First-principles data

[DFT (r2SCAN)] InGaTeO6 [P-31c]: 298 K rms displacement ⟨u_c²⟩^(1/2) of indium atoms = 0.060 angstrom, u_rms,⊥c(In, 298 K) = 0.063 angstrom, 298 K rms displacement ⟨u_c²⟩^(1/2) of gallium atoms = 0.076 angstrom, u_rms,⊥c(Ga, 298 K) = 0.057 angstrom, 298 K rms displacement ⟨u_c²⟩^(1/2) of tellurium atoms = 0.058 angstrom, u_rms,⊥c(Te, 298 K) = 0.050 angstrom
[r2SCAN+rVV10] C4H4BrN2NaO3 [C2/c]: u_rms(Na) along a at 298 K = 0.138 angstrom, rms displacement of Na along the b axis at 298 K = 0.148 angstrom, 298 K rms displacement ⟨u_c²⟩^(1/2) of sodium atoms = 0.136 angstrom, u_rms(C) along a at 298 K = 0.128 angstrom, rms displacement of C along the b axis at 298 K = 0.153 angstrom, 298 K rms displacement ⟨u_c²⟩^(1/2) of carbon atoms = 0.123 angstrom
[DFT (r2SCAN)] DySCl [#14]: u_rms(Dy) along a at 298 K = 0.088 angstrom, rms displacement of Dy along the b axis at 298 K = 0.083 angstrom, 298 K rms displacement ⟨u_c²⟩^(1/2) of dysprosium atoms = 0.087 angstrom, u_rms(S) along a at 298 K = 0.102 angstrom, rms displacement of S along the b axis at 298 K = 0.085 angstrom, 298 K rms displacement ⟨u_c²⟩^(1/2) of sulfur atoms = 0.086 angstrom
[DFT (r2SCAN)] Dy2SnS5 [#55]: u_rms(S) along a at 298 K = 0.084 angstrom, rms displacement of S along the b axis at 298 K = 0.081 angstrom, 298 K rms displacement ⟨u_c²⟩^(1/2) of sulfur atoms = 0.081 angstrom
[r2SCAN+rVV10] Y3In3HfSe8 [#166]: 298 K rms displacement ⟨u_c²⟩^(1/2) of selenium atoms = 0.105 angstrom, u_rms,⊥c(Se, 298 K) = 0.097 angstrom
[r2SCAN+rVV10] Cs3Na2SnP3 [Cmce]: u_rms(Cs) along a at 298 K = 0.165 angstrom, rms displacement of Cs along the b axis at 298 K = 0.156 angstrom, 298 K rms displacement ⟨u_c²⟩^(1/2) of cesium atoms = 0.143 angstrom, u_rms(Na) along a at 298 K = 0.130 angstrom, rms displacement of Na along the b axis at 298 K = 0.133 angstrom, 298 K rms displacement ⟨u_c²⟩^(1/2) of sodium atoms = 0.151 angstrom
[r2SCAN+rVV10] Ra3TiS5 [I4/mcm]: 298 K rms displacement ⟨u_c²⟩^(1/2) of radium atoms = 0.112 angstrom, u_rms,⊥c(Ra, 298 K) = 0.106 angstrom, 298 K rms displacement ⟨u_c²⟩^(1/2) of titanium atoms = 0.079 angstrom, u_rms,⊥c(Ti, 298 K) = 0.093 angstrom, 298 K rms displacement ⟨u_c²⟩^(1/2) of sulfur atoms = 0.122 angstrom, u_rms,⊥c(S, 298 K) = 0.122 angstrom
[DFT (r2SCAN)] Mg2ZnN2 [#12]: u_rms(N) along a at 298 K = 0.083 angstrom, rms displacement of N along the b axis at 298 K = 0.076 angstrom, 298 K rms displacement ⟨u_c²⟩^(1/2) of nitrogen atoms = 0.080 angstrom